Calculated properties

* Nb₂NiB₂ (space group Cmmm, #65): DFT-r2SCAN energy above the convex hull 77 meV/atom, atomization energy per atom 6.62 eV/atom, DOS at E_F 0.49 per eV per atom, bare electronic specific heat coefficient γ 5.70 mJ/(mol K²), density ρ 7.84 g/cm³
* ThNiSi (space group I4₁md, #109): DFT-r2SCAN energy above the convex hull 0.0 meV/atom, atomization energy per atom 5.92 eV/atom, DOS at E_F 0.76 per eV per atom, bare electronic specific heat coefficient γ 5.40 mJ/(mol K²), density ρ 9.09 g/cm³, formation energy with SOC -0.846 eV/atom
* InAl₄As₄Sb (space group Imm2, #44): DFT-PBEsol lowest zone-center optical phonon frequency (negative if imaginary) 49.84 cm-1, directionally averaged linear coefficient of thermal expansion (CTE) at 300 K 3.337 ×10⁻⁶ K⁻¹, mode-averaged Grüneisen parameter at T = 300 K 0.432, C_p(300 K) 226.2 J/(mol K), entropy S at T = 298.15 K 319.5 J/(mol K)
* NbMn₄P₂ (space group P4₂/mnm, #136), (001)-oriented surface, 3.6 Å thick film: PBEsol+DMFT electronic specific heat coefficient C_el/T 53.046 mJ/(mol K²)
* TiNi₁₂ (space group I4/mmm, #139): DFT-r2SCAN energy above the convex hull 163 meV/atom, atomization energy per atom 4.64 eV/atom, DOS at E_F 1.26 per eV per atom, bare electronic specific heat coefficient γ 38.5 mJ/(mol K²), density ρ 8.57 g/cm³
* ScFeCoSi₂ (space group I4̄m2, #119): DFT-r2SCAN energy above the convex hull 51 meV/atom, atomization energy per atom 5.14 eV/atom, DOS at E_F 0.43 per eV per atom, bare electronic specific heat coefficient γ 5.05 mJ/(mol K²), density ρ 5.29 g/cm³
* amorphous Al45Si28Sr27 oxide: r2SCAN+rVV10 (remark: a learned potential made the glass) vibrational contribution to the entropy at 300 K 2.07 k_B per atom, vibrational zero-point energy 86.0 meV/atom
* C36 ScFe₂: DFT-r2SCAN C_V at 50 K 10.2 J/(mol K), C_V at 100 K 38.4 J/(mol K), C_V at 200 K 62.4 J/(mol K), C_V at 298 K 68.7 J/(mol K), C_V at 600 K 73.2 J/(mol K), C_V at 1000 K 74.4 J/(mol K)
* TiCrP (space group P6̄2m, #189): DFT-r2SCAN vib. entropy (50 K) 1.5 J/(mol K), vib. entropy (100 K) 10.5 J/(mol K), vib. entropy (200 K) 37.5 J/(mol K), vib. entropy (298 K) 60.9 J/(mol K), vib. entropy (600 K) 108.6 J/(mol K), vib. entropy (1000 K) 145.8 J/(mol K)
* Sc2Co2Si (space group Immm), (100) surface, 3.8 Å film: PBEsol+DMFT electronic specific heat coefficient C_el/T 12.610 mJ/(mol K²)
* Ga₃BN₂P₂ (space group P4̄m2, #115): DFT-PBEsol lowest zone-center optical phonon frequency (negative if imaginary) 116.2 cm-1, directionally averaged linear coefficient of thermal expansion (CTE) at 300 K 4.375 ×10⁻⁶ K⁻¹, mode-averaged Grüneisen parameter at T = 300 K 0.822, C_p(300 K) 149.52 J/(mol K), entropy S at T = 298.15 K 141.76 J/(mol K)
* BaPd₂In₄ (space group Pnma, #62): DFT-r2SCAN energy above the convex hull 2 meV/atom, atomization energy per atom 3.45 eV/atom, DOS at E_F 0.36 per eV per atom, bare electronic specific heat coefficient γ 5.88 mJ/(mol K²), density ρ 7.82 g/cm³
* Nb₄Al₂C (space group Fd3̄m, #227): DFT-r2SCAN energy above the convex hull 67 meV/atom, atomization energy per atom 6.22 eV/atom, DOS at E_F 0.29 per eV per atom, bare electronic specific heat coefficient γ 4.76 mJ/(mol K²), density ρ 6.76 g/cm³
* CuAl2-type Ta₂Ni, lattice fixed to that of Ta₂Si: PBEsol+DMFT electronic specific heat coefficient C_el/T 8.268 mJ/(mol K²)
* La₂Au₄SnGe₃ (space group P4̄m2, #115): DFT-r2SCAN energy above the convex hull 7 meV/atom, atomization energy per atom 4.29 eV/atom, DOS at E_F 0.38 per eV per atom, bare electronic specific heat coefficient γ 8.9 mJ/(mol K²), density ρ 10.63 g/cm³, formation energy with SOC -0.661 eV/atom
* Zr₃RuFe₂ (space group P4/mmm, #123), (101)-oriented surface, 6.0 Å thick film: PBEsol+DMFT electronic specific heat coefficient C_el/T 34.944 mJ/(mol K²)
* Y₈Ni (space group P6̄2m, #189): DFT-r2SCAN energy above the convex hull 35 meV/atom, atomization energy per atom 4.24 eV/atom, DOS at E_F 1.14 per eV per atom, bare electronic specific heat coefficient γ 24.12 mJ/(mol K²), density ρ 4.73 g/cm³
* CuSc6S5 (space group C2/m): DFT-r2SCAN energy above the convex hull 16 meV/atom, atomization energy per atom 5.37 eV/atom, DOS at E_F 0.36 per eV per atom, bare electronic specific heat coefficient γ 10.1 mJ/(mol K²), density ρ 3.83 g/cm³
* Ta₂Ru (space group I4/mmm, #139), (001)-oriented surface, 4.8 Å thick film: PBEsol+DMFT electronic specific heat coefficient C_el/T 7.125 mJ/(mol K²)
* rock-salt SnTe (space group Fm3̄m, #225): DFT (LDA) directionally averaged linear coefficient of thermal expansion (CTE) at 300 K 17.39 ×10⁻⁶ K⁻¹, mode-averaged Grüneisen parameter at T = 300 K 2.039, C_p(300 K) 50.74 J/(mol K), entropy S at T = 298.15 K 98.86 J/(mol K) [experiment: linear thermal expansion coefficient 20.8 10⁻⁶/K (300 K), heat capacity 51.5 J/(mol K) (298.15 K), standard entropy 98.7 J/(mol K) (298 K)]
* CaRu₄B₄ (space group P4₂/nmc, #137): DFT-r2SCAN energy above the convex hull 87 meV/atom, atomization energy per atom 6.12 eV/atom, DOS at E_F 0.79 per eV per atom, bare electronic specific heat coefficient γ 16.83 mJ/(mol K²), density ρ 7.78 g/cm³
* PuCuPF (space group P4/nmm, #129): DFT-r2SCAN energy above the convex hull 0.0 meV/atom, atomization energy per atom 4.83 eV/atom, DOS at E_F 0.19 per eV per atom, bare electronic specific heat coefficient γ 1.76 mJ/(mol K²), density ρ 9.56 g/cm³, formation energy with SOC -1.954 eV/atom
* TiVCu₄Al₂ (space group P4/mmm, #123): DFT-r2SCAN energy above the convex hull 59 meV/atom, atomization energy per atom 4.24 eV/atom, DOS at E_F 0.45 per eV per atom, bare electronic specific heat coefficient γ 8.40 mJ/(mol K²), density ρ 6.38 g/cm³
* NbAu₂ (space group P6/mmm, #191): DFT-r2SCAN vib. entropy (50 K) 15.6 J/(mol K), vib. entropy (100 K) 46.2 J/(mol K), vib. entropy (200 K) 90.3 J/(mol K), vib. entropy (298 K) 118.8 J/(mol K), vib. entropy (600 K) 170.1 J/(mol K), vib. entropy (1000 K) 208.2 J/(mol K)
* Nb₂Pt₃ (space group Immm, #71): PBEsol+DMFT electronic specific heat coefficient C_el/T 7.215 mJ/(mol K²)
* Li3CaFeN3 (space group R-3): DFT-r2SCAN energy above the convex hull 0.0 meV/atom, atomization energy per atom 3.88 eV/atom, DOS at E_F 0.21 per eV per atom, bare electronic specific heat coefficient γ 3.92 mJ/(mol K²), density ρ 3.04 g/cm³
* PtCr2Te6 (space group P-31m): r2SCAN+rVV10 energy above the convex hull 26 meV/atom, atomization energy per atom 3.55 eV/atom, DOS at E_F 0.44 per eV per atom, bare electronic specific heat coefficient γ 9.45 mJ/(mol K²), density ρ 7.54 g/cm³, formation energy with SOC -0.368 eV/atom
* Al₂CO (space group I4̄2d, #122): DFT-r2SCAN C_V at 50 K 2.4 J/(mol K), C_V at 100 K 16.0 J/(mol K), C_V at 200 K 46.4 J/(mol K), C_V at 298 K 65.6 J/(mol K), C_V at 600 K 88.4 J/(mol K), C_V at 1000 K 95.2 J/(mol K)
* HfMo₅ (space group P4/mmm, #123): PBEsol+DMFT electronic specific heat coefficient C_el/T 7.410 mJ/(mol K²)
* LaWC₂ (space group Pnma, #62): DFT-r2SCAN energy above the convex hull 65 meV/atom, atomization energy per atom 6.98 eV/atom, DOS at E_F 0.29 per eV per atom, bare electronic specific heat coefficient γ 2.72 mJ/(mol K²), density ρ 9.61 g/cm³, formation energy with SOC -0.185 eV/atom
* VNiGe (space group P2₁/m, #11): DFT-r2SCAN energy above the convex hull 16 meV/atom, atomization energy per atom 4.78 eV/atom, DOS at E_F 0.59 per eV per atom, bare electronic specific heat coefficient γ 4.17 mJ/(mol K²), density ρ 7.68 g/cm³
* InAl₃Sb₄ (space group P4̄3m, #215): r2SCAN+rVV10 300 K volume 30.61 Å3/atom, crystal density (300 K) 4.63 g/cm³, bulk modulus without zero-point or thermal effects 54 GPa, 0 K bulk modulus 54 GPa, 300 K bulk modulus 53 GPa, Cp at 300 K 185.6 J/(mol K)